Calculated properties

formula, symmetry, method, remark, result
NaLiIn2Se2S2, P-3m1, r²SCAN+rVV10, -, conventional cell volume 169.4 Å³; number of formula units Z 1
LaCu2Ge2, "I4/mmm, No. 139", DFT (r2SCAN), -, conventional cell volume (Z = 2) 180.8 Å³
LaRh, "Cmcm, No. 63", vdW-DF-cx, -, conventional cell volume 181.8 Å³; number of formula units Z 4; volume per atom 22.73 Å³
Y2S2Te, "Immm, No. 71", DFT (PBEsol), -, conventional cell volume (Z = 2) 291.6 Å³
CaCu2Al3, "P6/mmm, No. 191", r²SCAN+rVV10, -, conventional cell volume 100.8 Å³; number of atoms in the cell 6
CaSc2TiO6, "R3, No. 146", DFT (PBEsol), -, "conventional cell volume (hexagonal axes, Z = 3) 350.6 Å³"
AuIrO2, "P6_3/mmc, No. 194", DFT (r2SCAN), -, conventional cell volume (Z = 2) 105.4 Å³; volume per atom 13.18 Å³
Ca2CdO3, "Cmcm, No. 63", hybrid DFT (HSE06), -, conventional cell volume (Z = 4) 383.8 Å³; volume per atom 15.99 Å³
body-centered cubic rhodium, -, DFT (PBEsol), -, conventional cell volume 27.81 Å³; number of atoms in the cell 2; volume per atom 13.90 Å³
ErNbMo2, P2/m, DFT (PBEsol), -, conventional cell volume (4 atoms) 70.25 Å³
Mo4GaS8, F-43m, DFT (PBEsol), -, conventional cell volume (Z = 4) 906.6 Å³; volume per atom 17.43 Å³
TaSi4C2Ge3, "R3m, No. 160", GFN1-xTB (tight binding), -, conventional cell volume (hexagonal axes) 469.8 Å³; number of atoms in the cell 30
germanium antimonide, "Pm-3m, No. 221", DFT (PBE), -, conventional cell volume (Z = 1) 45.92 Å³
TiMoCo2Si2, "P2_1/m, No. 11", PET-OMat-S (machine-learned potential), -, conventional cell volume 153.4 Å³; number of formula units Z 2
SrIr2Si2, "I4/mmm, No. 139", PET-OMat-S (machine-learned potential), -, conventional cell volume (Z = 2) 180.9 Å³
InGaAsSb, R3m, DFT (PBE), -, conventional cell volume (hexagonal axes) 364.7 Å³; number of formula units Z 3
ZrSnSe4, "I-4, No. 82", SevenNet-0 (machine-learned potential), -, conventional cell volume (12 atoms) 401.8 Å³
BaHgAsF, P4/nmm, SevenNet-0 (machine-learned potential), -, conventional cell volume (Z = 2) 196.4 Å³
Ba3Sn2GeF18, "R32, No. 155", DFT (PBEsol), -, conventional cell volume (hexagonal axes) 1266 Å³; number of formula units Z 3
ordered Sn1.5Ge1.5N4, "R3, No. 146", DFT (r2SCAN), -, conventional cell volume (hexagonal axes) 550.8 Å³; number of atoms in the cell 42
InAl3Te4, "P6_3mc, No. 186", r²SCAN+rVV10, -, conventional cell volume 517.0 Å³; number of formula units Z 2
GeSi5C2, Pm, DFT (PBEsol), -, conventional cell volume (8 atoms) 117.6 Å³
MgMoO4, C2/c, rVV10, -, conventional cell volume 289.7 Å³; number of formula units Z 4
SrCO3·H2O, "Cmcm, No. 63", r²SCAN+rVV10, -, conventional cell volume 374.1 Å³; number of atoms in the cell 32
Pb7TeBr12, "R-3, No. 148", r²SCAN+rVV10, -, "conventional cell volume (hexagonal axes, 60 atoms) 2280 Å³"
SnGeSi6, "Pm, No. 6", PET-MAD-S 1.6 (machine-learned potential), -, conventional cell volume 176.8 Å³; number of formula units Z 1; volume per atom 22.10 Å³
Zr3Si3N8, R3, SevenNet-0 (machine-learned potential), -, "conventional cell volume (hexagonal axes, Z = 3) 517.6 Å³; volume per atom 12.32 Å³"
HfRh2Fe, "P4/mmm, No. 123", DFT (LDA), not the ground state; doubtful: it relaxed to a cell whose proportions differ from the given one's by over 8%, conventional cell volume (4 atoms) 55.56 Å³; volume per atom 13.89 Å³
Cs2TlZn3F12, R-3m, DFT (r2SCAN), -, "conventional cell volume (hexagonal axes, 54 atoms) 881.8 Å³"
cubic rubidium germanium bromide, "Pm-3m, No. 221", r²SCAN+rVV10, -, conventional cell volume 162.1 Å³; number of atoms in the cell 5; volume per atom 32.42 Å³
BaTaSe3, "P6_3/mmc, No. 194", MACE-MPA-0 (machine-learned potential), -, conventional cell volume (10 atoms) 263.8 Å³
Fe3Ir, Pm-3n, r²SCAN-L, -, conventional cell volume (8 atoms) 103.2 Å³